First-principles data

[PBEsol with ACBN0's U's] AgGaO2 (space group Pna21): average ACBN0 Hubbard U on the p orbitals of the most electronegative anion = 4.4 eV